DFT results

When Ag1 As1 Ba2 [Fm$\bar{3}$m] is calculated with MS2, the conventional cell volume is 515.6 Å³, the number of formula units Z is 4 and the volume per atom is 32.23 Å³.

We ran DFT-LDA on As2 In4 P1 Sb1 [P$\bar{4}$2m] and found that its conventional cell volume is 227.1 Å³ and its number of atoms in the cell is 8.

When Co1 Ni1 Sb2 Si2 [R3m] is calculated with DFT-LDA, the conventional cell volume (hexagonal axes, 18 atoms) is 294.7 Å³.

We ran DFT-LDA on Ba1 La1 O6 Sc1 Zr1 [C2/m] and found that its conventional cell volume is 535.6 Å³ and its number of atoms in the cell is 40.

When Ba1 Ni2 Si1 [Pmmn] is calculated with MACE-MPA-0 (machine-learned potential), the conventional cell volume is 163.2 Å³, the number of formula units Z is 2 and the volume per atom is 20.40 Å³.

We ran CHGNet 0.3.0 (machine-learned potential) on Ba1 Ni1 O1 S1 [Cmcm] and found that its conventional cell volume is 309.9 Å³, its number of formula units Z is 4 and its volume per atom is 19.37 Å³.

When Cu2 Se1 [Pn$\bar{3}$m] is calculated with DFT (PBEsol), the conventional cell volume is 136.5 Å³, the number of formula units Z is 2 and the volume per atom is 22.76 Å³.

We ran r2SCAN meta-GGA on Ca1 Cu2 Si1 Te4 [I$\bar{4}$2m] and found that its conventional cell volume is 472.6 Å³ and its number of atoms in the cell is 16.

We ran vdW-DF2 on Mn2 Si1 V1 [P4/mmm] and found that its conventional cell volume (Z = 1) is 47.82 Å³.

We ran DFT (PBEsol) on Mo1 Ta1 W2 [Fm$\bar{3}$m] and found that its conventional cell volume (16 atoms) is 255.3 Å³.

We ran r2SCAN meta-GGA on TlCuSe2 [I-42d] and found that its conventional cell volume is 411.0 Å³, its number of atoms in the cell is 16 and its volume per atom is 25.69 Å³.

We ran r2SCAN+rVV10 on As2 O1 Sr4 [I4/mmm] and found that its conventional cell volume is 379.4 Å³ and its number of formula units Z is 2.